Simulation summary

Ti10Hg7N6 (#160)
functional: r²SCAN
energy of formation: -1.11 eV per atom

Cu3GeSe2S2 (#42)
functional: r²SCAN
elastic constant (C11): 118 GPa
elastic constant (C12): 44.6 GPa
elastic constant (C13): 67.9 GPa
elastic constant (C22): 129 GPa
elastic constant (C23): 65.2 GPa
elastic constant (C33): 107 GPa

Rb4AcU3Te8 (#166)
functional: r2SCAN+rVV10
mean Bader charge (Rb): 0.78 e
mean Bader charge (Ac): 1.90 e
mean Bader charge (U): 1.73 e
mean Bader charge (Te): -1.28 e

Sr2ScNbO6 (#87)
functional: r²SCAN
remark: doubtful
hole mass (harmonic mean over directions): 2.086 m_e